Calculated properties

1. A15 W: mBEEF cell volume (8 atoms) 125.3 Å³
2. RbLi3Ga4H4 (rubidium lithium gallium hydride) in Pm: DFT (PBEsol) cell volume 217.4 Å³, number of atoms in the cell 12
3. BaNiGe2 in Cmcm: SevenNet-l3i5 (machine-learned potential) cell volume 354.5 Å³, number of formula units Z 4
4. Sc2SnSe4 (scandium tin selenide) in C2/m: r2SCAN+SOC cell volume 371.7 Å³, number of atoms in the cell 14